Simulation summary

Task: estimate the DFT (r2SCAN) result for Nb3B2 in P4/mbm.
Answer: conventional cell volume (Z = 2) 127.0 Å³

Task: estimate the DFT (r2SCAN) result for Ru2RhAl3 in Cmmm.
Answer: conventional cell volume 158.6 Å³ and number of atoms in the cell 12

Q: What does DFT (PBEsol) give for Zn$_{4}$Cd$_{2}$SnO$_{8}$ in I4/mmm, no. 139?
A: The conventional cell volume is 356.5 Å³ and the number of formula units Z is 2.

Task: estimate the EAM (force field) result for Mg$_{5}$Ni$_{6}$Al in Immm, no. 71.
Answer: conventional cell volume 400.1 Å³ and number of atoms in the cell 24

Task: estimate the PBE+U result for Sr$_{5}$MgV$_{3}$O$_{12}$ in P31m, no. 157.
Answer: conventional cell volume (21 atoms) 285.8 Å³

Q: What does MS-PBEl give for BaSr in Pm-3m, no. 221?
A: The conventional cell volume is 126.6 Å³ and the number of formula units Z is 1.

Task: estimate the DFT (PBEsol) result for Ba$_{4}$RhAs in P-1, no. 2.
Answer: conventional cell volume (6 atoms) 279.2 Å³

Task: estimate the DFT (r2SCAN) result for InTe in Pm-3m.
Answer: conventional cell volume (2 atoms) 57.44 Å³

Task: estimate the hybrid DFT (HSE06) result for Ca$_{2}$H$_{3}$Br in P-3m1, no. 164.
Answer: conventional cell volume (Z = 1) 90.71 Å³

Q: What does DFT (PBEsol) give for Sc2NiBi in Amm2?
A: The conventional cell volume is 163.9 Å³ and the number of formula units Z is 2.

Task: estimate the r2SCAN+rVV10 result for HfZrSi in P6$_{3}$/mmc, no. 194.
Answer: conventional cell volume 110.2 Å³ and number of formula units Z 2

Task: estimate the PET-OMat-S (machine-learned potential) result for Ga4Al3P4As3 in Imm2.
Answer: conventional cell volume 617.2 Å³ and number of formula units Z 2

Task: estimate the revPBE+D3(BJ) result for Pb5Hg3S4Se4 in R3m.
Answer: conventional cell volume (hexagonal axes, 48 atoms) 1599 Å³ and volume per atom 33.31 Å³

Q: What does WC give for CuAl$_{3}$ in P4/mmm, no. 123?
A: The conventional cell volume is 58.79 Å³ and the number of formula units Z is 1.

Task: estimate the B3PW91 result for KTlTe$_{2}$ in I4/mcm, no. 140.
Answer: conventional cell volume 584.6 Å³ and number of formula units Z 4

Q: What does r2SCAN+rVV10 give for RuPdNi$_{2}$Ge$_{2}$ in P4mm, no. 99?
A: The conventional cell volume is 78.08 Å³ and the number of atoms in the cell is 6.

Task: estimate the hybrid DFT (HSE06) result for TaMo$_{2}$B$_{2}$ in P4/mbm, no. 127.
Answer: conventional cell volume 116.5 Å³ and number of atoms in the cell 10

Q: What does rev-vdW-DF2 give for HfZr$_{2}$TaSe$_{8}$ in P2/m, no. 10?
A: The conventional cell volume (Z = 1) is 289.0 Å³ and the volume per atom is 24.08 Å³.

Task: estimate the rev-vdW-DF2 result for NbBiCl in P3m1, no. 156.
Answer: conventional cell volume 70.19 Å³ and number of formula units Z 1

Task: estimate the DFT (PBE) result for AlNi in P4/mmm, no. 123 (remark: doubtful).
Answer: conventional cell volume (Z = 1) 24.22 Å³ and volume per atom 12.11 Å³

Task: estimate the DFT (r2SCAN) result for GdReO$_{4}$Br$_{2}$ in I-4m2, no. 119.
Answer: conventional cell volume (16 atoms) 367.2 Å³

Task: estimate the MACE-MPA-0 (machine-learned potential) result for MoSi4C5 in P3m1.
Answer: conventional cell volume 109.7 Å³ and number of formula units Z 1

Q: What does DFT (PBEsol) give for SnSiGe$_{2}$ in P3m1, no. 156?
A: The conventional cell volume is 296.5 Å³ and the number of formula units Z is 3.

Q: What does DFT (r2SCAN) give for DyAl$_{2}$Si in Cmcm, no. 63?
A: The conventional cell volume (16 atoms) is 297.6 Å³.